We ran r2SCAN+rVV10 on triclinic C₁₇H₁₃IN₂O₂Pd (space group P-1) and found that its occupation n_2p per N atom is 3.4, its nitrogen 2p band centre (filled states only, valence band top at zero) is -5.15 eV, its occupation n_1s per H atom is 0.7, its hydrogen 1s band centre (filled states only, valence band top at zero) is -6.34 eV, its occupation n_4d per Pd atom is 8.9 and its palladium 4d band centre (filled states only, valence band top at zero) is -1.67 eV. We ran r2SCAN with spin–orbit coupling on tetragonal Cu₄CdZnSn₂S₈ (space group P-42m) (remark: The undoped crystal's own electrons and holes change the coefficient by 10 μV/K or more up to 10¹⁹ per cm³ at 600 K and up to 10²⁰ at 900 K, and the second set's often at heavier doping and lower temperature too. Those values, of which some even have their sign reversed, hang on the gap, and on giving electrons and holes the same relaxation time. r2SCAN usually makes a gap too narrow. HSE06 gives these bands a gap of 1.13 eV) and found that its thermoelectric power of the undoped crystal at room temperature with density-of-states scattering is -465 μV K⁻¹, its thermoelectric power of the undoped crystal at 600 K with density-of-states scattering is -213 μV K⁻¹ and its thermoelectric power of the undoped crystal at 900 K with density-of-states scattering is -138 μV K⁻¹.